compound & space group & method & result & observed \\
\hline
orthorhombic Cu₂HgSiS₄ & Pmn2₁ & HSE & computed E_g^dir 1.69 eV; density 5.14 g/cc; ΔE vs. competing phases -30 meV atom⁻¹ & density = 5.2271 g/cm³ (orthorhombic, X-ray density) \\
triclinic C₁₂H₁₀Br₄Hg₂N₄ & P1̄ & HSE & computed E_g^dir 2.85 eV; computed band gap with SOC 2.70 eV; computed minimum direct band gap with spin-orbit coupling 2.75 eV & - \\
RbPaI6 & C2/m & HSE & computed E_g^dir 2.35 eV; computed band gap with SOC 2.15 eV; computed minimum direct band gap with spin-orbit coupling 2.15 eV & - \\
orthorhombic ScSBr & Pmmn & HSE & computed E_g^dir 3.10 eV; computed band gap with SOC 3.03 eV & - \\
orthorhombic copper cadmium oxide CuCd₂O₃ & Immm & r2SCAN+U & computed E_g^dir 1.05 eV & - \\
monoclinic Rb₂TeS₄ & P2₁/c & HSE & computed E_g^dir 2.57 eV; computed band gap with SOC 2.54 eV; density 2.83 g/cc; ΔE vs. competing phases 71 meV atom⁻¹ & - \\
orthorhombic magnesium protactinium sulfide MgPa₂S₅ & Pbam & HSE & computed E_g^dir 0.67 eV & - \\
CaZn2F6 & P-31m & HSE & computed E_g^dir 7.54 eV; computed band gap with SOC 7.25 eV & - \\
trigonal Li₂RaMg(PO₄)₂ & P3̄ & HSE & computed E_g^dir 7.27 eV; computed band gap with SOC 7.09 eV; computed minimum direct band gap with spin-orbit coupling 7.22 eV & - \\
monoclinic strontium iridium oxide Sr₃IrO₆ & P2₁/c & HSE & computed E_g^dir 2.09 eV; computed band gap with SOC 1.84 eV & - \\
MgBeMn2Al4Mo3O16 & P3m1 & HSE & computed E_g^dir 1.94 eV; computed band gap with SOC 1.76 eV; density 4.86 g/cc; ΔE vs. competing phases 56 meV atom⁻¹ & - \\
Li2MgCl4 & Imma & HSE & computed E_g^dir 6.93 eV & - \\
Li3Hg2SbO6 & C2/m & HSE & computed E_g^dir 2.26 eV; computed band gap with SOC 1.91 eV; computed minimum direct band gap with spin-orbit coupling 2.23 eV & - \\
C16H22CuN4O10 & P-1 & HSE & computed E_g^dir 3.90 eV & - \\
C15H11Br2CuN2O & P-1 & HSE & computed E_g^dir 1.45 eV; computed band gap with SOC 1.43 eV & - \\
Zn4Ga7O4N7HF & Pmn21 & HSE06+D3 & computed E_g^dir 2.46 eV; computed band gap with SOC 2.46 eV; density 5.79 g/cc; ΔE vs. competing phases 21 meV atom⁻¹ & - \\
triclinic KYGe₂Cl₈ & P1̄ & HSE & computed E_g^dir 4.59 eV; computed band gap with SOC 4.46 eV & - \\
trigonal Ba₂Mg(CO₃)₃ & P31c & HSE & computed E_g^dir 6.16 eV & - \\
rhombohedral lithium calcium hafnium nitride Li₂CaHf₂N₄ & R3̄m & HSE & computed E_g^dir 2.93 eV; computed band gap with SOC 1.99 eV & - \\
Y2MgSiO6 & P21/c & HSE & computed E_g^dir 7.50 eV; computed band gap with SOC 7.38 eV & - \\
C8H11NO7 & P-1 & r2SCAN+rVV10 & computed E_g^dir 1.95 eV & - \\
monoclinic Ba₂(O₂)F₂ & C2/m & HSE & computed E_g^dir 4.95 eV; computed band gap with SOC 4.95 eV; density 5.28 g/cc; ΔE vs. competing phases 22 meV atom⁻¹ & - \\
KCoAsO4 & R-3 & HSE & computed E_g^dir 3.84 eV & - \\
AgTcH2F8 & P-1 & HSE & computed E_g^dir 1.77 eV & - \\
Ca2ZnO3 & Cmc21 & HSE & computed E_g^dir 4.19 eV; computed band gap with SOC 4.07 eV & - \\
monoclinic cesium lithium plutonium oxide CsLiPuO₃ & P2₁/m & r²SCAN & computed E_g^dir 0.99 eV; computed band gap with SOC 0.80 eV & - \\
monoclinic Ba₂CaAg₂CuF₁₄ & C2/c & HSE & computed E_g^dir 0.90 eV & - \\
C13H14N4O5 & P-1 & HSE & computed E_g^dir 2.97 eV; computed band gap with SOC 2.96 eV & - \\
triclinic C₁₁H₁₃FN₂O₅ & P1̄ & HSE & computed E_g^dir 4.49 eV; computed band gap with SOC 4.43 eV & - \\
tetragonal beryllium phosphide BeP₂ & P4₂/ncm & HSE & computed E_g^dir 1.21 eV; density 2.42 g/cc & BeP2 (phase not stated): density = 2.49 g/cm³ \\
rhombohedral manganese palladium oxide MnPd₃O₈ & R3̄m & HSE & computed E_g^dir 3.21 eV; computed band gap with SOC 3.20 eV; density 5.65 g/cc; ΔE vs. competing phases 127 meV atom⁻¹ & - \\
Cs2TlLaO4 & I-4 & HSE & computed E_g^dir 3.79 eV; computed band gap with SOC 3.28 eV; computed minimum direct band gap with spin-orbit coupling 3.74 eV & - \\